Computed values

AgK2Cs3Sb2 (space group R-3m, no. 166), -2.4% equibiaxial strain in (10-10) by sX-LDA => calculated lowest direct bandgap 1.482 eV
RhBiF6 (space group R-3, no. 148), Sb incorporated on the Bi sublattice, on 1 of 4 sublattice sites by PET-OMat-S (machine-learned potential) => energy of substitution 0.6 eV
Al5Mn24 (space group I-43m, no. 217) by r²SCAN => E_form -0.1 eV/atom
SrMn2P4O14 (space group P-1, no. 2) by r2SCAN+U => one-dimensional rms displacement of Sr atoms at 298 K 0.106 Å, one-dimensional rms displacement of Mn atoms at 298 K 0.072 Å, one-dimensional rms displacement of P atoms at 298 K 0.073 Å, one-dimensional rms displacement of O atoms at 298 K 0.100 Å